| Crystal | Symmetry | System | Functional | Result |
|---|---|---|---|---|
| tetragonal Ir3NaSi3Th | P4/nmm | - | r2SCAN+rVV10 | density 10.68 g/cm³; energy above competing phases 17 meV/atom; cohesive energy 6.50 eV/atom; states at Fermi level 0.40 per eV per atom |
| orthorhombic Nb2Pd3 | Immm | uniaxial [010] strain of -1.5% | WC | density of states within about 0.2 eV of the Fermi level 0.724 states/eV per atom |
| kesterite CZTS | - | vacancy on the copper sublattice, 2c site at fractional coordinates (0, 0.5, 0.25), growth optimized for forming this defect | r2SCAN with HSE06 band edges | formation energy with Fermi level at valence band top (charge 0) 1.05 eV; formation energy with Fermi level at valence band top (charge -1) 1.10 eV |
| monoclinic FeSSe | P21/c | Mössbauer hyperfine parameters of 57Fe | DFT-r2SCAN | isomer shift against α-iron (Fe) 0.32 mm/s; quadrupole splitting (Fe) -0.49 mm/s; field gradient Vzz (Fe) -2.64 ×10²¹ V/m²; field gradient's asymmetry (Fe) 0.84 |
| 2H-MoTe2 | P63/mmc | +0.75% uniaxial strain along [1-100] | PBEsol on HSE06 bands with spin–orbit coupling | electron mobility at 300 K (mean over directions) 159.1 cm²/(V s); electron mobility at 300 K (along the stress) 142.3 cm²/(V s); electron mobility at 300 K (across the stress, on average) 167.6 cm²/(V s); hole mobility at 300 K (mean over directions) 86.06 cm²/(V s); hole mobility at 300 K (along the stress) 107.0 cm²/(V s); hole mobility at 300 K (across the stress, on average) 75.58 cm²/(V s) |
| trigonal Cd6Mg2Se5Te3 | P3m1 | - | GAM | formation energy -0.5 eV/atom |
| tetragonal Al4Ba2CuSi3 | P-4m2 | - | DFT-r2SCAN | field gradient Vzz (Ba) -3.46 ×10²¹ V/m²; field gradient's asymmetry (Ba) 0.46; quadrupole coupling size (Ba) 19.7 MHz; highest NQR line (Ba) 10.2 MHz; field gradient Vzz (Cu) -4.58 ×10²¹ V/m²; field gradient's asymmetry (Cu) 0.00 |
| monoclinic GeSe4Yb2 | P21/m | - | r2SCAN+rVV10 | magnetisation 0.004 T; spin polarisation at Fermi level -33 % |
| monoclinic Mg5Zr | C2/m | - | DFT-r2SCAN | electrons per atom (filled shells, Zr 4d) 3.8; band centre from the Fermi level (filled shells, Zr 4d) -1.15 eV |
| monoclinic AgCl6Rb2Tl | P21/c | - | r2SCAN+rVV10 | field gradient Vzz (Rb) 1.82 ×10²¹ V/m²; field gradient's asymmetry (Rb) 0.34; quadrupole coupling size (Rb) 5.87 MHz; highest NQR line (Rb) 2.99 MHz; field gradient Vzz (Tl) 1.53 ×10²¹ V/m²; field gradient's asymmetry (Tl) 0.63 |
| orthorhombic BaSr2 | Pnma | - | DFT-r2SCAN | density 2.87 g/cm³ |
| hexagonal AsLiSr | P63/mmc | - | revTPSS | formation energy -1.1 eV/atom |